Calculated properties

formula, space group, system, functional, remark, result, experiment
PtFeAcO6, P312, -, r²SCAN+U, -, energy above hull 108 meV/atom; density 7.81 g/cm³; formation energy with spin-orbit coupling -1.774 eV/atom, -
wurtzite aluminium nitride, P6_3mc, Co incorporated on the Al sublattice (Co_Al), r²SCAN with HSE06 band edges, -, emission width at 300 K (electron capture at charge 0) 0.56 eV, -
ordered MoS1.75Te0.25, R3m, -, BLYP, -, calculated band gap 0.00 eV, -
luzonite-type In0.25Ga0.75P, -, vacant In site (Vac_In), r²SCAN with HSE06 band edges, further charges may be stable, transition level above valence band (+3/+1) 0.57 eV; transition level below conduction band (+3/+1) 1.47 eV; transition level above valence band (+1/-1) 0.85 eV; transition level below conduction band (+1/-1) 1.19 eV; transition level above valence band (-1/-2) 0.89 eV; transition level below conduction band (-1/-2) 1.16 eV, -
ScGa2Zr3N6, C2/m, -, MACE-MPA-0 (machine-learned potential), -, shear modulus (Hill average) 106.0 GPa; Young's modulus (Hill average) 271.2 GPa; highest zone-centre vibration of the computed cell 495.9 cm⁻¹; energy of mixing from ScZrN2 and GaZrN2 in the P4/mmm structure 7.399 meV/atom; Poisson's ratio (Hill average) 0.279; longitudinal speed of sound in a polycrystal 7.291 km/s, -
ZnGaSbTe, Pmn21, -, DD-RSH-CAM with spin-orbit coupling, -, calculated excess of the least direct gap over the band gap by DD-RSH-CAM 0.12 eV, -
Al2MgBa2O6, R-3m, -, r²SCAN+D4, -, mean electron effective mass 0.41 electron masses, -
ordered Zr0.5Hf0.25Ti0.25Si, P2_1, "m/n superlattice, m = 2, n = 2", rev-vdW-DF2, -, density of states within about 0.4 eV of the Fermi level 0.348 states/eV per atom, -
Nb2Mo2C3, C2/m, -, r2SCAN, -, permittivity at 633 nm (ε1) 3.9; permittivity at 633 nm (ε2) 27, -
UNiNaS3, Cmcm, -, r2SCAN, -, resistivity times mean free path along worst axis 911 ×10⁻¹⁶ Ω m²; spin polarisation of current 100 %, -
LiVF3, R3c, -, r2SCAN, -, free path beyond which half of the heat is carried at 300 K by the Boltzmann equation in r2SCAN 10.7 nm; share of the heat-carrying phonons' scattering that is by four-phonon collisions at 300 K by the Boltzmann equation in r2SCAN 24.4 %, -
zinc-blende ZnS, F-43m, -, r2SCAN, -, "electronic permittivity 5.43; lowest optical vibration at Γ 273 cm⁻¹; highest vibration at Γ, with the longitudinal shift 342 cm⁻¹", electronic permittivity = 5.07 (zincblende)
PtIn2(111) on LiZnP(110), -, -, r²SCAN+rVV10, this method failed a lab check: work of separation, work of separation 1.01 J/m², -
MgSc2Y, Immm, -, r2SCAN, -, nearest neighbours (Sc–Mg) 3.08 Å; nearest neighbours (Y–Mg) 3.22 Å, -
Ru3Zr2Y, P4/mmm, -, r2SCAN, -, interband ε2 (3 eV) 18; interband ε2 (5 eV) 12, -
Zn3STe2, Cc, -, PBEsol, -, formation energy -0.52 eV per atom, -
ordered Na0.5Li1.5HgO2, Pm, -, r2SCAN, -, bulk modulus 37 GPa, -
Sr2CuAl2, Immm, -, r2SCAN, -, elastic constant (C11) 97.0 GPa; elastic constant (C12) 23.6 GPa; elastic constant (C13) 10.5 GPa; elastic constant (C22) 46.8 GPa; elastic constant (C23) 20.9 GPa; elastic constant (C33) 87.7 GPa, -
NiGeO3, R-3, -, r²SCAN+U, -, bulk over shear modulus 2.04; longitudinal sound speed 7.60 km/s; transverse sound speed 4.14 km/s; mean sound speed 4.62 km/s; Debye temperature 646 K; minimum lattice thermal conductivity 2.0 W/(m K), -
rhenium trioxyfluoride, P2/c, at 300 kelvin, r²SCAN+rVV10, -, lattice thermal conductivity 1.7 W/(m K); isotopically pure lattice thermal conductivity 1.7 W/(m K); lattice thermal conductivity in 100 nm grains 1.5 W/(m K); lattice thermal diffusivity 0.77 mm²/s; isochoric heat capacity 2.22 MJ/(m³ K); heat capacity weighted anharmonic linewidth percent of frequency 2.8, -
"amorphous SiH (atomic ratio Si:H = 56:44, density 1.948 g/cm³)", -, -, r²SCAN+rVV10, a learned potential made the glass; this method failed its lab check; its conductivities tend to be low, Allen-Feldman thermal conductivity (100 K) 0.325 W/(m K); Allen-Feldman thermal conductivity (150 K) 0.409 W/(m K); Allen-Feldman thermal conductivity (200 K) 0.463 W/(m K); Allen-Feldman thermal conductivity (250 K) 0.500 W/(m K); Allen-Feldman thermal conductivity (400 K) 0.556 W/(m K); Allen-Feldman thermal conductivity (500 K) 0.573 W/(m K), -
K3PrTm2Se6, C2/m, -, r²SCAN+rVV10 shifted to the HSE06 gap, -, refractive index at 589 nm (perpendicular to the ab plane) 2.30; refractive index at 589 nm (along b) 2.48; refractive index at 589 nm (along a) 2.48, -
FeMg2CaH8, P-3m1, -, r2SCAN, -, elastic constant (C11) 139 GPa; elastic constant (C12) 26.2 GPa; elastic constant (C13) 25.8 GPa; elastic constant (C33) 107 GPa; elastic constant (C44) 49.7 GPa; elastic constant (C14) 1.2 GPa, -
In(SeO3)F, P21/m, -, r²SCAN with spin–orbit coupling, -, valence spin splitting 0.00 meV; valence spin splitting coefficient α 0.00 eV Å; conduction spin splitting 0.00 meV; conduction spin splitting coefficient α 0.00 eV Å, -